Computed values

Calculations on antifluorite Na2S (space group Fm-3m) with PBEsol (remark: doubtful) yield a hole mass (harmonic mean over directions) of 0.940 m_e. Calculations on monoclinic ordered Ge0.75Sn0.25O2 (space group C2/m, #12) with LDA+U yield a hole mass (harmonic mean over directions) of 1.315 m_e. With PBE, we obtain for ScAl2N3 (space group P3m1) (+1% uniaxial strain along [0001]) (remark: doubtful) a hole mass (harmonic mean over directions) of 1.780 m_e. Calculations on monoclinic ordered Ge0.25Si0.75 (space group Cm, #8) (+1.5% [100] uniaxial strain) with PBEsol yield a hole mass (harmonic mean over directions) of 0.179 m_e, an energy relative to the unstrained cell of 2.188 meV/atom and a uniaxial stress, positive in tension of 2.240 GPa. Experimentally, B (β-rhombohedral, R-3m) has a hole mass of 1.8 m_e. Calculations on alpha-rhombohedral elemental boron with r²SCAN yield a hole mass (harmonic mean over directions) of 0.264 m_e. Calculations on trigonal ordered Cd0.5Zn0.5S (space group P3m1, #156) (+1% [11-20] uniaxial strain) with PBEsol yield a hole mass (harmonic mean over directions) of 0.363 m_e. Calculations on rhombohedral barium metatitanate (+3% [0001] uniaxial strain) with PBEsol (remark: doubtful) yield a hole mass (harmonic mean over directions) of 1.249 m_e. Calculations on SnCdO2 (space group Cm) (on the lattice of SnZnO2) with LDA yield a hole mass (harmonic mean over directions) of 0.375 m_e. With r²SCAN, we obtain for h-BN (space group P63/mmc) (remark: doubtful) a hole mass (harmonic mean over directions) of 0.983 m_e. With PW91, we obtain for Cu3VSe4 (space group P-43m) a hole mass (harmonic mean over directions) of 0.610 m_e. Calculations on hexagonal KAs4O6Cl (space group P6/mmm, #191) with MS2 yield a hole mass (harmonic mean over directions) of 1.376 m_e. With GLLB-SC, we obtain for trigonal CdHg3Zn2S6 (space group P3m1, #156) a hole mass (harmonic mean over directions) of 0.288 m_e. Calculations on cubic SrF2 (space group Fm-3m) (+1.5% biaxial strain in the (110) plane, other dimensions held) with r²SCAN (remark: doubtful) yield a hole mass (harmonic mean over directions) of 2.299 m_e. With MS2, we obtain for trigonal AlLuO3 (space group P3m1, #156) a hole mass (harmonic mean over directions) of 1.259 m_e. When AlAs (F-43m) at ambient pressure is measured, the shear modulus is 44 GPa and the Young's modulus is 116 GPa. When AlAs (zincblende, F-43m) at ambient pressure is measured, the C11 is 119.9 GPa and the C12 is 57.5 GPa. Calculations on zinc-blende aluminium arsenide (space group F-43m, #216) (under 2 GPa pressure) with PBEsol yield a hole mass (harmonic mean over directions) of 0.239 m_e, a shear modulus (Hill average) of 39.72 GPa, a Young's modulus (Hill average) of 102.4 GPa, an elastic constant C11 of 116.0 GPa and an elastic constant C12 of 63.11 GPa. With r²SCAN, we obtain for InGaAlAs3 (space group Pm) a hole mass (harmonic mean over directions) of 0.152 m_e. With LDA, we obtain for alpha-copper(I) gallium oxide (+1.2% [0001] uniaxial strain) (remark: doubtful) a hole mass (harmonic mean over directions) of 0.958 m_e. With PBEsol, we obtain for calcite-type scandium orthoborate a hole mass (harmonic mean over directions) of 1.621 m_e. In the lab, unstrained InP (sphalerite, F-43m) shows a hole mass of 0.4 m_e. Calculations on zinc-blende indium monophosphide (space group F-43m, #216) ([111] axis strained by +2%, remaining dimensions unchanged) with WC yield a hole mass (harmonic mean over directions) of 0.086 m_e. With PBEsol+D3(BJ), we obtain for ZnSiN2 (space group R3m) (-1.5% biaxial strain in the (0001) plane) a hole mass (harmonic mean over directions) of 0.610 m_e. Calculations on KSbS2 (space group C2/c) (+1.12% shear strain between [001] and [010]) with PBEsol yield a hole mass (harmonic mean over directions) of 0.810 m_e, an energy relative to the unstrained cell of 0.072 meV/atom and a shear stress of 0.072 GPa. With LDA, we obtain for CdGeN2 (space group R-3m) a hole mass (harmonic mean over directions) of 0.586 m_e, a shear modulus (Hill average) of 89.24 GPa, a Young's modulus (Hill average) of 233.7 GPa, an elastic constant C11 of 378.4 GPa and an elastic constant C12 of 127.8 GPa. With r²SCAN, we obtain for triclinic CdIn2Se3S (space group P1, #1) a hole mass (harmonic mean over directions) of 0.375 m_e and an energy of mixing from CdIn2Se4 and CdIn2S4 in the I-4 structure of 1.926 meV/atom. Calculations on Sn3SiC4 (space group P-43m) with PBEsol yield a hole mass (harmonic mean over directions) of 0.499 m_e, a shear modulus (Hill average) of 101.9 GPa, a Young's modulus (Hill average) of 250.5 GPa, a highest zone-centre vibration of the computed cell of 691.3 cm⁻¹, an energy of mixing from SiC and SnC in the F-43m structure of 61.16 meV/atom and a Poisson's ratio (Hill average) of 0.229. With LDA, we obtain for trigonal ordered AlSe0.75S0.25 (space group P3m1, #156) a hole mass (harmonic mean over directions) of 0.421 m_e. Calculations on RbInSe2 (space group R-3m) with mBJ yield a hole mass (harmonic mean over directions) of 0.700 m_e. Calculations on rhombohedral ordered Cd0.5Zn0.5Sn0.5Ge0.5O3 (space group R3, #146) (applied [0001]–[1-100] shear of +5.4%) with PBEsol (remark: doubtful) yield a hole mass (harmonic mean over directions) of 2.391 m_e. Calculations on AlBN2 (space group R3m) (+3% biaxial strain in the (0001) plane) with MS2 yield a hole mass (harmonic mean over directions) of 0.715 m_e, an energy relative to the unstrained cell of 26.13 meV/atom and a mean in-plane stress, positive in tension of 16.48 GPa. With PBE, we obtain for MgZn2O3 (space group Cm) a hole mass (harmonic mean over directions) of 0.696 m_e. Calculations on trigonal ordered WS0.5Se1.5 (space group P3m1, #156) with RPBE yield a hole mass (harmonic mean over directions) of 0.748 m_e. With rSCAN, we obtain for rhombohedral HfSiC2 (space group R3m, #160) ([0001] axis strained by +2%, remaining dimensions unchanged) (remark: doubtful) a hole mass (harmonic mean over directions) of 1.143 m_e. Calculations on tetragonal YGaN2 (space group P-4m2, #115) ((001) biaxial strain, ε = -2%) with PBE yield a hole mass (harmonic mean over directions) of 1.405 m_e, an energy relative to the unstrained cell of 5.377 meV/atom and a mean in-plane stress, positive in tension of -2.894 GPa.